Simulation summary

1. KSb5S8 (Pc, monoclinic): BEEF-vdW unit cell volume (Z = 4) 1629 Å³
2. MgZn4Se4Te (C2, monoclinic): r2SCAN unit cell volume 490.7 Å³, number of atoms in the cell 20
3. Ca2Cu2Sn (Cmmm): PBEsol unit cell volume (Z = 2) 214.4 Å³
4. GaAlAs2 (P3m1, trigonal): PBE unit cell volume 94.63 Å³, number of formula units Z 1, volume per atom 23.66 Å³
5. MoSeTe (P63mc): LDA cell volume (6 atoms) 128.2 Å³
6. Ca2BeAs2 (Ibam, orthorhombic): r²SCAN+rVV10 cell volume (Z = 4) 431.0 Å³, volume per atom 21.55 Å³
7. AlCr4Se8 (F-43m, cubic): r2SCAN unit cell volume (Z = 4) 1128 Å³
8. Sr2As3P3 (Cm, monoclinic): r2SCAN unit cell volume 383.0 Å³, number of formula units Z 2
9. Sr3WS6 (C2/m): HSE06 volume of the unit cell (Z = 2) 511.8 Å³, volume per atom 25.59 Å³
10. UWC2 (Pnma, orthorhombic): r2SCAN unit cell volume (Z = 4) 202.9 Å³
11. AgSbO2(OH)2 (P21/c, monoclinic): r²SCAN+rVV10 cell volume V (16 atoms) 167.5 Å³
12. Ag4TiGeSe2Te4 (Cm, monoclinic): PET-MAD-S 1.6 (machine-learned potential) volume of the unit cell 705.2 Å³, number of formula units Z 2
13. LiIO3 (P63): r²SCAN+rVV10 cell volume V (Z = 2) 129.2 Å³, volume per atom 12.92 Å³
14. CsRbAu2O2 (Immm, orthorhombic): r2SCAN unit cell volume 615.1 Å³, number of formula units Z 4, volume per atom 25.63 Å³
15. K2CdO2 (Pbcn): r2SCAN cell volume (Z = 4) 381.2 Å³, volume per atom 19.06 Å³
16. Ba2MgZnAs4 (I-4m2, tetragonal): r²SCAN+rVV10 volume of the unit cell 407.4 Å³, number of formula units Z 2
17. Ti2VSiP5 (Pnma): r²SCAN+rVV10 unit cell volume (Z = 4) 493.6 Å³
18. Hf5ZrFe6 (Cmmm, orthorhombic): r2SCAN unit-cell volume (Z = 2) 372.2 Å³, volume per atom 15.51 Å³
19. Al4P3Sb (Amm2, orthorhombic): GFN1-xTB (tight binding) unit cell volume (16 atoms) 353.2 Å³
20. TiCo2Si6 (P-3m1, trigonal): OFR2 unit cell volume 124.2 Å³, number of formula units Z 1
21. MnTi2SnO6 (R3, rhombohedral): PET-OMat-S (machine-learned potential) unit-cell volume (hexagonal axes, 30 atoms) 358.1 Å³
22. Ca2AsCl (P3m1, trigonal): PBEsol volume of the conventional unit cell (Z = 1) 116.4 Å³
23. LuTeBr (Pmmn, orthorhombic): r²SCAN+D4 cell volume (6 atoms) 200.8 Å³
24. LiPd4Au4 (I4/mmm, tetragonal): r2SCAN unit cell volume (Z = 2) 284.2 Å³